DFT results

IrRh4, (110) film, about 8 Å thick ({210} on the underlying cubic axes)
functional: PBEsol+DMFT
electronic heat capacity coefficient γ: 18.615 mJ/(mol K²)

Zr3Fe2Au (P4/mmm)
functional: PBEsol+DMFT
electronic heat capacity coefficient γ: 14.910 mJ/(mol K²)

CuNiO2 (C2/m)
functional: PBEsol+DMFT
electronic heat capacity coefficient γ: 35.804 mJ/(mol K²)

Nb4VSn2 (R-3m), (0001) surface, 13.1 Å film
functional: PBEsol+DMFT
electronic heat capacity coefficient γ: 20.727 mJ/(mol K²)